| crystal | symmetry | system | theory | net moment [μB/atom] |
|---|---|---|---|---|
| Cl4MnSr | P2/m, no. 10 | on the lattice of CaMnCl4 | LDA | 0.8 |